{"compound": "SnO2", "space_group": "P42/nmc", "method": "WC", "volume of the conventional unit cell [Å³]": 69.80, "number of atoms in the cell": 6}
{"compound": "Li2BaSnO4", "space_group": "I-42m", "method": "MACE-MPA-0+D3(BJ) (machine-learned potential)", "volume of the conventional unit cell [Å³]": 224.8, "number of atoms in the cell": 16, "volume per atom [Å³]": 14.05}
{"compound": "HfS₂Se₂Sn", "space_group": "Cm", "method": "PBE+D3(BJ)", "volume of the conventional unit cell [Å³]": 572.3, "number of atoms in the cell": 24}
{"compound": "Ga3PAs2", "space_group": "Pmn21", "method": "WC", "volume of the conventional unit cell [Å³]": 266.4, "number of atoms in the cell": 12, "volume per atom [Å³]": 22.20}
{"compound": "cubic barium stannate", "space_group": "Pm-3m", "method": "vdW-DF2", "volume of the conventional unit cell [Å³]": 79.44, "number of formula units Z": 1}
{"compound": "CuLa₂S₅Ti", "space_group": "Cmc2₁", "method": "DFT-r2SCAN", "volume of the conventional unit cell [Å³]": 743.0, "number of atoms in the cell": 36}
{"compound": "CrPPt₅", "space_group": "P4/mmm", "method": "DFT-r2SCAN", "volume of the conventional unit cell [Å³]": 105.6, "number of atoms in the cell": 7, "volume per atom [Å³]": 15.08}
{"compound": "PbZn₅", "space_group": "R32", "method": "PET-OMAD-S (machine-learned potential)", "volume of the conventional unit cell (hexagonal axes, Z = 3) [Å³]": 327.2}
{"compound": "FOPr", "space_group": "P4/nmm", "method": "DFT-r2SCAN", "volume of the conventional unit cell (6 atoms) [Å³]": 79.85}
{"compound": "Sc₂Sn₃Ti₃Zr", "space_group": "Amm2", "method": "HISS", "remark": "doubtful: it relaxed to a cell whose proportions differ from the given one's by over 8%", "volume of the conventional unit cell (18 atoms) [Å³]": 379.3, "volume per atom [Å³]": 21.07}
{"compound": "AsClInTl", "space_group": "Fmmm", "method": "DFT (LDA)", "volume of the conventional unit cell [Å³]": 823.0, "number of atoms in the cell": 32}
{"compound": "Hg₇Mg₂S₆Se₄Zn", "space_group": "C2", "method": "DFT-PBEsol", "volume of the conventional unit cell (40 atoms) [Å³]": 1022, "volume per atom [Å³]": 25.55}
{"compound": "Li2CdAl", "space_group": "F-43m", "method": "DFT-r2SCAN", "volume of the conventional unit cell (Z = 4) [Å³]": 270.9}
{"compound": "InNi₂", "space_group": "Pnma", "method": "DFT-r2SCAN", "volume of the conventional unit cell [Å³]": 162.5, "number of formula units Z": 4}
{"compound": "O₆Si₂Sn", "space_group": "C222", "method": "PW91", "volume of the conventional unit cell (18 atoms) [Å³]": 296.5}
{"compound": "KCe2Te4Se2", "space_group": "C2/m", "method": "r²SCAN+rVV10", "volume of the conventional unit cell (18 atoms) [Å³]": 591.1}
{"compound": "Te", "space_group": "P3221", "method": "HSE06+D3", "volume of the conventional unit cell (9 atoms) [Å³]": 345.8, "volume per atom [Å³]": 38.42}
{"compound": "Au₅CaGe₂", "space_group": "Immm", "method": "DFT-r2SCAN", "volume of the conventional unit cell (16 atoms) [Å³]": 319.7, "volume per atom [Å³]": 19.98}
{"compound": "AlNbO4", "space_group": "Cmc21", "method": "DFT-PBE", "volume of the conventional unit cell (24 atoms) [Å³]": 295.2}
{"compound": "Al₂MoO₉Sr₃", "space_group": "P-3m1", "method": "DFT-r2SCAN", "volume of the conventional unit cell [Å³]": 169.8, "number of atoms in the cell": 15}
{"compound": "BGaPSb", "space_group": "P3m1", "method": "LAK", "volume of the conventional unit cell [Å³]": 80.15, "number of formula units Z": 1}
{"compound": "scheelite-type lutetium orthovanadate", "method": "PET-OMat-S (machine-learned potential)", "volume of the conventional unit cell [Å³]": 277.6, "number of formula units Z": 4, "volume per atom [Å³]": 11.57}
{"compound": "CdPb4Se5", "space_group": "I-4m2", "method": "PET-MAD-S 1.6 (machine-learned potential)", "volume of the conventional unit cell [Å³]": 742.8, "number of atoms in the cell": 20, "volume per atom [Å³]": 37.14}
{"compound": "Pb2Cd3S3Te2", "space_group": "R3m", "method": "PET-OMat-S (machine-learned potential)", "volume of the conventional unit cell (hexagonal axes) [Å³]": 1006, "number of formula units Z": 3}